Computed values

DFT-PBE predicts that La2ScTiO6 in P4/mmm has a conventional cell volume of 129.8 Å³, a number of formula units Z of 1 and a volume per atom of 12.98 Å³.